DFT results

* GdRu2B2 in Fddd, orthorhombic: DFT (r2SCAN) B0 189 GPa
* Cu2CoBr4 in I-42m, tetragonal: SevenNet-0 (machine-learned potential) B0 22 GPa
* Sc2PdAg in Fm-3m, cubic: PET-OMat-S (machine-learned potential) B0 93 GPa
* TmNi2Al3 in P6/mmm: DFT (r2SCAN) B0 127 GPa
* RbMg4P2As in P4/mmm: PBEsol+D3(BJ) B0 36 GPa
* Ag2CuAsS4 in I-42m, tetragonal: r2SCAN+rVV10 B0 69 GPa
* Sc6N5 in C2/m, monoclinic: r2SCAN+rVV10 B0 178 GPa
* PdAuZn2 in Fm-3m: DFT (r2SCAN) B0 149 GPa